Formula & Space group & Theory & Calculated minimum direct band gap [eV] \\
\hline
Tl4CaO3 & R-3m & r²SCAN & 1.14 \\